Calculated properties

A (100) film of NiHfAs2 (about 10 Å thick (on the ordered crystal's own axes), with Sb for the outermost As) was studied in DFT (PBEsol), where its nearest-neighbor distance averaged over all atoms equals 2.536 angstrom, its thickness t measured between outermost atomic centres equals 8.660 angstrom and its substituent–host NN distance in the slab equals 2.433 angstrom.

Within DFT (r2SCAN), rhombohedral SnHfO3 [No. 161] (at the lattice parameters of ZnHfO3) is found to have a nearest-neighbor distance averaged over all atoms of 2.012 angstrom and a ⟨d_NN⟩ (Sn site, 3-fold coordination) of 2.355 angstrom.